Calculated properties

Calculations on Nb3RuB7 (Cmcm) with r²SCAN yield a real dielectric function ε1(633 nm) of -9.1 and an optical dielectric constant (imaginary part, 633 nm) of 28.
Calculations on Ba2SnZn3 (Fmmm) with r²SCAN yield a real dielectric function ε1(633 nm) of -4.4 and an optical dielectric constant (imaginary part, 633 nm) of 9.0.
Calculations on Al3GaNi4 (R3) with r²SCAN yield a real dielectric function ε1(633 nm) of 6.5 and an optical dielectric constant (imaginary part, 633 nm) of 14.
Calculations on BIrY (P-6m2) with r²SCAN yield a real dielectric function ε1(633 nm) of 1.7 and an optical dielectric constant (imaginary part, 633 nm) of 9.9.
With r²SCAN, we obtain for VMo3Ga2C2 (P3m1) a real dielectric function ε1(633 nm) of 3.9 and an optical dielectric constant (imaginary part, 633 nm) of 14.
Calculations on CuRh2Sc (P4/mmm) with r²SCAN yield a real dielectric function ε1(633 nm) of 7.7 and an optical dielectric constant (imaginary part, 633 nm) of 20.
Calculations on Ga2In5Sn (P-1) with r²SCAN yield a real dielectric function ε1(633 nm) of -37 and an optical dielectric constant (imaginary part, 633 nm) of 26.
With r²SCAN, we obtain for Cd2Na3Pd3 (P-62m) a real dielectric function ε1(633 nm) of -6.8 and an optical dielectric constant (imaginary part, 633 nm) of 12.
With r²SCAN, we obtain for BGa6Ni10 (P-31m) a real dielectric function ε1(633 nm) of -1.3 and an optical dielectric constant (imaginary part, 633 nm) of 16.
Calculations on NSeSn2Sr6 (Fm-3m) with r²SCAN+rVV10 yield a real dielectric function ε1(633 nm) of 12 and an optical dielectric constant (imaginary part, 633 nm) of 5.0.
With r²SCAN, we obtain for CuMo4Nb5 (P4/mmm) a real dielectric function ε1(633 nm) of -5.4 and an optical dielectric constant (imaginary part, 633 nm) of 27.
With r²SCAN, we obtain for AgAlZr (Cmcm) a real dielectric function ε1(633 nm) of 2.9 and an optical dielectric constant (imaginary part, 633 nm) of 26.